First-principles data

HSE06 gives the Sn-Sn pair (SnZn–SnZn) in wurtzite ZnO (P6_3mc) (remark: Sn_Zn–Sn_Zn(+4) may not be converged) a complex binding energy for p-type limit, EF = Ev (energy released on pairing) of -1.47 eV and a complex binding energy for EF = Ev + Eg/2 (energy released on pairing) of -1.47 eV. r²SCAN predicts that LuCoSi (Pnma) has a n(Lu 5d) per atom summed over filled states of 2.4, a Lu 5d-band center vs. EF (occupied states) of -2.84 eV, a n(Lu 4f) per atom summed over filled states of 14, a Lu 4f-band center vs. EF (occupied states) of -4.27 eV, a n(Co 3d) per atom summed over filled states of 7.9 and a Co 3d-band center vs. EF (occupied states) of -1.83 eV. r²SCAN predicts that CaMgAuAl (Cmc2_1) has an orbital-resolved DOS at EF for Ca 3d (eV⁻¹ per Ca atom) of 0.42, an orbital-resolved DOS at EF for Au 5d (eV⁻¹ per Au atom) of 0.062 and an orbital-resolved DOS at EF for Al 3p (eV⁻¹ per Al atom) of 0.60. r²SCAN gives MnRhIrGa (F-43m) a B0 of 218 GPa. r²SCAN+rVV10 gives an ordered Sn0.25Ge0.5Si0.25(114) slab (I-42d) (remark: may be polar) a surface formation energy of 1.2 J/m2. r²SCAN gives TiFe2Al5 (I4/mmm) a shear modulus of elasticity of 78 GPa and an E-modulus of 194 GPa. r²SCAN+rVV10 predicts that BaSrHgAs2 (Cmc2_1) has a valence-band separation Ev1 − Ev2 of 0.12 eV. r²SCAN+rVV10 with HSE06 band edges predicts that CaSe(100) [Fm-3m]/CdS(10-10) [P6_3mc] has a valence band discontinuity ΔEv (positive if higher in the film) of 0.359 eV and a conduction band discontinuity ΔEc (positive if higher in the film) of 1.01 eV.